Computed values

Ba$_3$Cu$_2$O$_5$S$_2$Sc$_2$ (I4/mmm, No. 139), -2.25% strain along [001], no Poisson relaxation | r2SCAN+D3(BJ)-ATM (remark: without LO-TO splitting) | top optical phonon: 738 cm-1
SbSe$_4$Ti (C2/m, No. 12) | r2SCAN+rVV10 | reflectance (450 nm): 32 % | reflectance (550 nm): 32 % | reflectance (633 nm): 33 % | reflectance (650 nm): 33 %
Ag$_2$BaSe$_4$Si (I-42m, No. 121) | r2SCAN+rVV10 shifted to the HSE06 gap | refractive index at 589 nm (across c): 2.85 | refractive index at 589 nm (along c): 2.59
Cs3CrS4 (Cm) | r2SCAN+rVV10 | net moment: 0.00 μB/atom
NiSe2 (P-3m1), sheet, 3 layers | r2SCAN+D3(BJ) | cleavage energy: 0.66 J/m2
intermetallic Cr$_3$Pt (Pm-3n, No. 223) | r²SCAN | reflectance (450 nm): 51 % | reflectance (550 nm): 51 % | reflectance (633 nm): 54 % | reflectance (650 nm): 55 %
magnesium manganese tin oxide Mg$_{30}$MnSnO$_{32}$ (P4/mmm, No. 123) | r2SCAN+U | net moment: 0.00 μB/atom
C15 ScAl2 (Fd-3m) | r²SCAN | reflectance (450 nm): 55 % | reflectance (550 nm): 64 % | reflectance (633 nm): 66 % | reflectance (650 nm): 64 %
ordered AlP$_{0.5}$As$_{0.25}$Sb$_{0.25}$ (Amm2, No. 38) | GFN1-xTB (tight binding) | volume: 22.2 Å³/atom
HoNi5Ge3 (Pnma) | r²SCAN | states at the Fermi level per eV per atom of its element (Ho 5d): 0.51 | states at the Fermi level per eV per atom of its element (Ni 3d): 0.47 | states at the Fermi level per eV per atom of its element (Ge 4s): 0.021 | states at the Fermi level per eV per atom of its element (Ge 4p): 0.30
PTO (P2$_1$/m, No. 11), (100) surface, terminated by Pb over O, from the bulk band edges | r²SCAN | surface electron affinity: 1.91 eV
1T-TaS2 (P-3m1), sheet, 2 layers | rev-vdW-DF2 | cleavage energy: 0.44 J/m2